First-principles data

monoclinic CdSbO2F (space group P2_1/m), -0.5% biaxial strain in the (100) plane
functional: r²SCAN+D3(BJ)
d_max from O to its first coordination shell: 2.129 angstrom
strain along the (100) plane normal: 0.645 %